| Formula | Symmetry | System | Theory | Result |
|---|---|---|---|---|
| tin(II) oxalate | C2/c, no. 15 | mobile holes (h⁺) | HSE06+SOC | absolute Seebeck coefficient S(T = 600 K) at doping level N = 1e+18 cm⁻³ 800 μV K⁻¹; absolute Seebeck coefficient S(T = 600 K) at doping level N = 1e+19 cm⁻³ 601 μV K⁻¹; absolute Seebeck coefficient S(T = 600 K) at doping level N = 1e+20 cm⁻³ 402 μV K⁻¹; absolute Seebeck coefficient S(T = 600 K) at doping level N = 1e+21 cm⁻³ 201 μV K⁻¹ |
| MgZnSe2 | P3m1 | electrons | r²SCAN+SOC | absolute Seebeck coefficient S(T = 600 K) at doping level N = 1e+18 cm⁻³ -336 μV K⁻¹; absolute Seebeck coefficient S(T = 600 K) at doping level N = 1e+19 cm⁻³ -156 μV K⁻¹; absolute Seebeck coefficient S(T = 600 K) at doping level N = 1e+20 cm⁻³ -71 μV K⁻¹ |